{"compound": "Cd2Zn3Te5", "space_group": "R3m", "method": "LDA", "conventional cell volume (hexagonal axes) [Å³]": 892.9, "number of formula units Z": 3, "volume per atom [Å³]": 29.76}
{"compound": "LaP5", "space_group": "P21/m, no. 11", "method": "r²SCAN", "unit cell volume (24 atoms) [Å³]": 525.8}
{"compound": "beta-TeO3", "method": "PBEsol", "cell volume (hexagonal axes, Z = 6) [Å³]": 280.3}
{"compound": "Ag8Cd3MnSn4Te12SeS3", "space_group": "Pm, no. 6", "method": "r2SCAN+rVV10", "unit cell volume (Z = 1) [Å³]": 983.4}
{"compound": "FeCo2Ni", "space_group": "P4/mmm, no. 123", "method": "SevenNet-l3i5 (machine-learned potential)", "unit cell volume (Z = 1) [Å³]": 41.33}
{"compound": "Mo2Al3", "space_group": "P4/m", "method": "AM05", "volume of the unit cell (Z = 2) [Å³]": 149.4}
{"compound": "CsMgBiH6", "space_group": "P3m1", "method": "r2SCAN+D3(BJ)", "cell volume V [Å³]": 172.3, "number of atoms in the cell": 9}
{"compound": "Ta5Ti3Si8", "space_group": "Cm, no. 8", "method": "PBEsol", "cell volume (Z = 2) [Å³]": 473.4, "volume per atom [Å³]": 14.79}
{"compound": "W4Re2C5", "space_group": "R3m, no. 160", "method": "r²SCAN", "cell volume V (hexagonal axes) [Å³]": 354.8, "number of atoms in the cell": 33}
{"compound": "ordered CaAuAs0.25P0.75", "space_group": "Imm2, no. 44", "method": "PET-OMat-S+D3(BJ) (machine-learned potential)", "volume of the unit cell (24 atoms) [Å³]": 492.7, "volume per atom [Å³]": 20.53}
{"compound": "Ti2Ta3C3N2", "space_group": "I4/mmm, no. 139", "method": "r²SCAN", "volume of the conventional unit cell (Z = 2) [Å³]": 210.8}
{"compound": "CoAlO3", "space_group": "R-3, no. 148", "method": "PBEsol", "volume of the conventional unit cell (hexagonal axes, Z = 6) [Å³]": 255.0}
{"compound": "MnNi2Al3", "space_group": "P4/mmm, no. 123", "method": "MACE-MPA-0 (machine-learned potential)", "volume of the unit cell (Z = 1) [Å³]": 74.18}
{"compound": "Cd4SeO3", "space_group": "P-43m", "method": "PBEsol", "cell volume [Å³]": 149.7, "number of formula units Z": 1, "volume per atom [Å³]": 18.72}
{"compound": "MnF3", "space_group": "I41/a, no. 88", "method": "r2SCAN+U+rVV10", "volume of the conventional unit cell (Z = 8) [Å³]": 555.2}
{"compound": "CdPbSSe", "space_group": "R3m, no. 160", "method": "PBE", "unit cell volume (hexagonal axes) [Å³]": 301.8, "number of formula units Z": 3}
{"compound": "InSe", "space_group": "Cm, no. 8", "method": "vdW-DF3-opt2", "volume of the conventional unit cell (Z = 4) [Å³]": 236.9}
{"compound": "Ni9O10", "space_group": "P-1, no. 2", "method": "r2SCAN+U", "conventional cell volume (Z = 1) [Å³]": 179.9}
{"compound": "CsRbCl2", "space_group": "P4/mmm, no. 123", "method": "LDA", "volume of the conventional unit cell [Å³]": 141.9, "number of formula units Z": 1, "volume per atom [Å³]": 35.48}
{"compound": "Ti3VSi4", "space_group": "Pmmm", "method": "PBEsol", "unit cell volume (8 atoms) [Å³]": 110.1, "volume per atom [Å³]": 13.76}
{"compound": "Sc2O", "space_group": "Fddd", "method": "r2SCAN+D3(BJ)-ATM", "cell volume V [Å³]": 368.3, "number of formula units Z": 8}
{"compound": "Ca4BeSi2N6", "space_group": "Fddd", "method": "r²SCAN", "volume of the unit cell (Z = 8) [Å³]": 1343}
{"compound": "CoSi", "space_group": "Pnma, no. 62", "method": "PBEsol", "unit cell volume (Z = 4) [Å³]": 90.23}
{"compound": "TaNb2Mo8", "space_group": "C2/m, no. 12", "method": "PBEsol", "unit-cell volume (22 atoms) [Å³]": 348.9}